DFT results

With PBEsol+DMFT, we obtain for MgPd5Cu2 (I4/mmm) an electronic heat capacity coefficient of 8.648 mJ/(mol K²).
As measured, CrSb2 (Pnnm) has a heat capacity of 19.7 cal/(mol K) (298 K). With DFT-r2SCAN, we obtain for marcasite-type chromium diantimonide (CrSb2) a constant-volume heat capacity at 50 K of 26.7 J/(mol K), a constant-volume heat capacity at 100 K of 51.9 J/(mol K), a constant-volume heat capacity at 200 K of 67.2 J/(mol K), a constant-volume heat capacity at 298 K of 71.4 J/(mol K), a constant-volume heat capacity at 600 K of 73.8 J/(mol K) and a constant-volume heat capacity at 1000 K of 74.4 J/(mol K).